Calculated properties

We ran r²SCAN on LaTiIr2Al [I-4m2] and found that its volume is 19.4 Å³ per atom. We ran r2SCAN+D3(BJ) on Sc4SeS3Cl4 [Fmm2] and found that its volume is 23.3 Å³ per atom. We ran B3PW91 on Ca6SnPbNF [F-43m] and found that its volume is 23.9 Å³ per atom. When La2Ni4Al3 [Cmce] is calculated with r²SCAN, the volume is 16.9 Å³ per atom. When NaClF [I4/mmm] (-0.8% biaxial strain in the (110) plane) is calculated with PET-MAD-S 1.6 (machine-learned potential), the volume is 16.9 Å³ per atom. We ran r2SCAN+D3(BJ)-ATM on Ag2ScGaSe2Te2 [C2] and found that its volume is 28.7 Å³ per atom. We ran r²SCAN on La2Ir4CuGa3 [P-4m2] and found that its volume is 18.6 Å³ per atom. When Hg3Zn3SSe5 [P3m1] is calculated with MACE-MPA-0 (machine-learned potential), the volume is 26.6 Å³ per atom.